First-principles data

- V2Co2GaSb (I-42d): DFT (r2SCAN) bulk over shear modulus 2.14, longitudinal sound speed 6.03 km/s, transverse sound speed 3.24 km/s, mean sound speed 3.61 km/s, Debye temperature 438 K, minimum lattice thermal conductivity 1.2 W/(m K)
- orthorhombic KTaP$_4$O$_{13}$ (P2$_1$2$_1$2$_1$, #19): DFT (r2SCAN) bulk over shear modulus 1.00, longitudinal sound speed 4.84 km/s, transverse sound speed 3.17 km/s, mean sound speed 3.47 km/s, Debye temperature 428 K, minimum lattice thermal conductivity 1.1 W/(m K)
- hexagonal rubidium zinc fluoride: DFT (r2SCAN) bulk over shear modulus 2.17, longitudinal sound speed 4.78 km/s, transverse sound speed 2.56 km/s, mean sound speed 2.85 km/s, Debye temperature 349 K, minimum lattice thermal conductivity 0.93 W/(m K)
- orthorhombic Pd$_6$La$_5$ (Cmmm, #65): DFT (r2SCAN) (remark: metallic, and in good metals electrons carry most of the heat) bulk over shear modulus 4.25, longitudinal sound speed 3.45 km/s, transverse sound speed 1.46 km/s, mean sound speed 1.65 km/s, Debye temperature 169 K, minimum lattice thermal conductivity 0.42 W/(m K)
- rhombohedral Mn$_2$Sr$_3$O$_6$ (R$\bar{3}$c, #167): r²SCAN+U bulk over shear modulus 1.71, longitudinal sound speed 6.37 km/s, transverse sound speed 3.65 km/s, mean sound speed 4.06 km/s, Debye temperature 510 K, minimum lattice thermal conductivity 1.4 W/(m K)
- cubic ZnAgCuSc (F$\bar{4}$3m, #216): DFT (r2SCAN) (remark: metallic, and in good metals electrons carry most of the heat) bulk over shear modulus 4.54, longitudinal sound speed 4.29 km/s, transverse sound speed 1.77 km/s, mean sound speed 2.00 km/s, Debye temperature 237 K, minimum lattice thermal conductivity 0.69 W/(m K)
- monoclinic BiSrO$_3$ (C2/c, #15): DFT (r2SCAN) bulk over shear modulus 2.29, longitudinal sound speed 5.02 km/s, transverse sound speed 2.64 km/s, mean sound speed 2.95 km/s, Debye temperature 351 K, minimum lattice thermal conductivity 0.92 W/(m K)
- tetragonal Zn$_5$AuAg$_4$ (P4/mmm, #123): DFT (r2SCAN) (remark: metallic, and in good metals electrons carry most of the heat) bulk over shear modulus 4.97, longitudinal sound speed 3.75 km/s, transverse sound speed 1.49 km/s, mean sound speed 1.69 km/s, Debye temperature 202 K, minimum lattice thermal conductivity 0.60 W/(m K)
- orthorhombic Mg$_3$Sr$_2$ (Fdd2, #43): DFT (r2SCAN) (remark: metallic, and in good metals electrons carry most of the heat) bulk over shear modulus 2.23, longitudinal sound speed 3.92 km/s, transverse sound speed 2.08 km/s, mean sound speed 2.32 km/s, Debye temperature 210 K, minimum lattice thermal conductivity 0.42 W/(m K)
- LaIrPdP2 (P4/nmm): DFT (r2SCAN) (remark: metallic, and in good metals electrons carry most of the heat) bulk over shear modulus 2.21, longitudinal sound speed 5.16 km/s, transverse sound speed 2.74 km/s, mean sound speed 3.07 km/s, Debye temperature 351 K, minimum lattice thermal conductivity 0.88 W/(m K)
- orthorhombic perovskite terbium scandate: DFT (r2SCAN) bulk over shear modulus 2.00, longitudinal sound speed 6.65 km/s, transverse sound speed 3.64 km/s, mean sound speed 4.06 km/s, Debye temperature 524 K, minimum lattice thermal conductivity 1.5 W/(m K)
- hexagonal Al$_6$SrBa$_4$ (P$\bar{6}$m2, #187): DFT (r2SCAN) (remark: metallic, and in good metals electrons carry most of the heat) bulk over shear modulus 1.74, longitudinal sound speed 3.70 km/s, transverse sound speed 2.11 km/s, mean sound speed 2.34 km/s, Debye temperature 220 K, minimum lattice thermal conductivity 0.44 W/(m K)